First-principles data

ZnMn<sub>3</sub>Ti<sub>2</sub>O<sub>8</sub> (space group Imm2, #44) was studied in r2SCAN+U, where its unit cell volume equals 320.3 Å³, its number of atoms in the cell equals 28 and its volume per atom equals 11.44 Å³. Within DFT (PBE), rock-salt ZnO (space group Fm-3m, #225) is found to have a unit cell volume (8 atoms) of 80.96 Å³. Within DFT (r2SCAN), CdIrF<sub>6</sub> (space group R-3, #148) is found to have a unit cell volume (hexagonal axes, Z = 3) of 335.1 Å³ and a volume per atom of 13.96 Å³. Within DFT (PBEsol), Mg2Pd3Si (space group R-3m) is found to have a unit cell volume (hexagonal axes) of 283.6 Å³, a number of formula units Z of 3 and a volume per atom of 15.75 Å³. Within HISS, Sc2FeAl4Ge2 (space group I4/mmm) is found to have a unit cell volume of 300.2 Å³ and a number of formula units Z of 2. Nb<sub>3</sub>Te<sub>2</sub> (space group I4/mmm, #139) was studied in r2SCAN+rVV10, where its unit cell volume equals 225.5 Å³, its number of atoms in the cell equals 10 and its volume per atom equals 22.55 Å³. PbWSe<sub>4</sub> (space group P2/m, #10) was studied in rev-vdW-DF2, where its unit cell volume (Z = 1) equals 147.7 Å³ and its volume per atom equals 24.61 Å³. Within DFT (LDA), In2GaAlSe4 (space group C2) is found to have a unit cell volume of 416.7 Å³ and a number of formula units Z of 2. Within SevenNet-0 (machine-learned potential), MoN (space group F-43m, #216) is found to have a unit cell volume of 102.0 Å³ and a number of formula units Z of 4. ScLaCuGa (space group F-43m, #216) was studied in MS-B86bl, where its unit cell volume equals 354.6 Å³ and its number of atoms in the cell equals 16. Zn11Mn6Fe6O32 (space group R-3m) was studied in r2SCAN+U, where its unit cell volume (hexagonal axes) equals 1739 Å³ and its number of formula units Z equals 3. Within DFT (r2SCAN), Pd<sub>2</sub>AuLi (space group Fm-3m, #225) is found to have a unit cell volume of 244.2 Å³, a number of formula units Z of 4 and a volume per atom of 15.26 Å³. Sr2SiO4 (space group I4/mmm) was studied in N12, where its unit cell volume equals 164.6 Å³ and its number of formula units Z equals 2. Y<sub>3</sub>NiSn<sub>3</sub> (space group C2/m, #12) was studied in DFT (r2SCAN), where its unit cell volume equals 685.2 Å³ and its number of atoms in the cell equals 28. B2 CuTi was studied in DFT (PBEsol), where its unit cell volume (2 atoms) equals 28.19 Å³. Within DFT (PBE), Hf<sub>3</sub>TiSi<sub>8</sub> (space group C222, #21) is found to have a unit cell volume of 377.2 Å³, a number of formula units Z of 2 and a volume per atom of 15.72 Å³. NiPbS<sub>2</sub> (space group P-3m1, #164) was studied in DFT (PBEsol), where its unit cell volume (Z = 1) equals 72.70 Å³ and its volume per atom equals 18.18 Å³. SnNI (space group P4/nmm) was studied in optB88-vdW, where its unit cell volume (6 atoms) equals 146.3 Å³. MnP-type PdSi (space group Pnma, #62) was studied in DFT (r2SCAN), where its unit cell volume (8 atoms) equals 118.2 Å³. Within DFT (PBEsol), Ba<sub>2</sub>ZrMnO<sub>6</sub> (space group Fm-3m, #225) (remark: not the ground state) is found to have a unit cell volume (40 atoms) of 515.5 Å³. NbPt2 (space group Fd-3m) was studied in PET-OMat-S (machine-learned potential), where its unit cell volume (24 atoms) equals 404.0 Å³. Ba<sub>2</sub>SrO<sub>3</sub> (space group Immm, #71) was studied in r2SCAN+rVV10, where its unit cell volume equals 235.6 Å³ and its number of atoms in the cell equals 12. Within DFT (LDA), β-HgS (space group F-43m) is found to have a unit cell volume (8 atoms) of 201.0 Å³. Within DFT (PBEsol), MoRu<sub>3</sub> (space group P6<sub>3</sub>/mmc, #194) is found to have a unit cell volume (8 atoms) of 110.2 Å³.